{"formula": "Ga4IrLa2Pt3", "sg": "P-4m2", "xc": "r²SCAN", "G-modulus [GPa]": 35.7, "E [GPa]": 98.4, "negative ratio of transverse to axial strain": 0.38, "density [g/cc]": 11.5, "bulk modulus (K) [GPa]": 134, "universal anisotropy": 0.30}
{"formula": "Ca3Ge4Mg4", "sg": "Immm", "xc": "r²SCAN", "G-modulus [GPa]": 41.5, "E [GPa]": 98.5, "negative ratio of transverse to axial strain": 0.19, "density [g/cc]": 3.43, "bulk modulus (K) [GPa]": 52.5, "universal anisotropy": 0.37}
{"formula": "C8H8Br4", "sg": "P21/c", "xc": "r2SCAN+rVV10", "G-modulus [GPa]": 7.9, "E [GPa]": 19.6, "negative ratio of transverse to axial strain": 0.24, "density [g/cc]": 2.73, "bulk modulus (K) [GPa]": 12.4, "universal anisotropy": 0.50}
{"formula": "ordered BaIn1.5Ga0.5", "sg": "Cm", "xc": "r²SCAN", "G-modulus [GPa]": 25.7, "E [GPa]": 62.1, "negative ratio of transverse to axial strain": 0.21, "density [g/cc]": 6.16, "bulk modulus (K) [GPa]": 35.1, "universal anisotropy": 0.37}
{"formula": "Ag2CuS4Sb", "sg": "I-42m", "xc": "r²SCAN", "G-modulus [GPa]": 18, "E [GPa]": 48}
{"formula": "CuPt3Si4Y2", "sg": "P-4m2", "xc": "r²SCAN", "G-modulus [GPa]": 57.9, "E [GPa]": 155, "negative ratio of transverse to axial strain": 0.34, "density [g/cc]": 9.24, "bulk modulus (K) [GPa]": 156, "universal anisotropy": 0.39}
{"formula": "SiTe", "sg": "Cmc21", "xc": "r2SCAN+rVV10", "G-modulus [GPa]": 18.6, "E [GPa]": 45.9, "negative ratio of transverse to axial strain": 0.23, "density [g/cc]": 4.51, "bulk modulus (K) [GPa]": 23.1, "universal anisotropy": 3.4}
{"formula": "Hf18Li5MgN24", "sg": "Cmmm", "xc": "r²SCAN", "G-modulus [GPa]": 179, "E [GPa]": 432}
{"formula": "spinel Cr2HgSe4", "xc": "r²SCAN", "G-modulus [GPa]": 27, "E [GPa]": 72}
{"formula": "YbPdAl2", "sg": "Cmcm", "xc": "r²SCAN", "G-modulus [GPa]": 38.1, "E [GPa]": 98.1, "negative ratio of transverse to axial strain": 0.29, "density [g/cc]": 7.29, "bulk modulus (K) [GPa]": 72.4, "universal anisotropy": 0.93}
{"formula": "BaCu6SeTe6", "sg": "P2", "xc": "r²SCAN", "G-modulus [GPa]": 23.7, "E [GPa]": 61.8, "negative ratio of transverse to axial strain": 0.30, "density [g/cc]": 6.64, "bulk modulus (K) [GPa]": 52.7, "universal anisotropy": 0.35}
{"formula": "Al2AuZr2", "sg": "C2/m", "xc": "r²SCAN", "G-modulus [GPa]": 62.6, "E [GPa]": 161, "negative ratio of transverse to axial strain": 0.29, "density [g/cc]": 7.51, "bulk modulus (K) [GPa]": 126, "universal anisotropy": 0.39}
{"formula": "Ta2SnC", "sg": "P63/mmc", "xc": "r²SCAN", "G-modulus [GPa]": 85, "E [GPa]": 222}
{"formula": "FeSi2Ti", "sg": "Pbam", "xc": "r²SCAN", "G-modulus [GPa]": 118, "E [GPa]": 286, "negative ratio of transverse to axial strain": 0.21, "density [g/cc]": 5.19, "bulk modulus (K) [GPa]": 165, "universal anisotropy": 0.04}
{"formula": "Ge3S12Sm4", "sg": "R3c", "expt.": "density 4.73 g/cm³ (rhombohedral R3c, X-ray density)", "xc": "r²SCAN", "G-modulus [GPa]": 13.4, "E [GPa]": 37.2, "negative ratio of transverse to axial strain": 0.39, "density [g/cc]": 4.70, "bulk modulus (K) [GPa]": 57.1, "universal anisotropy": 4.9}
{"formula": "Ag2S3Si", "sg": "Cc", "expt.": "Ag2S3Si (monoclinic, P21/c): density 4.3988 g/cm³ (calculated from X-ray cell)", "xc": "r²SCAN", "G-modulus [GPa]": 13.9, "E [GPa]": 38.6, "negative ratio of transverse to axial strain": 0.39, "density [g/cc]": 4.44, "bulk modulus (K) [GPa]": 56.1, "universal anisotropy": 1.6}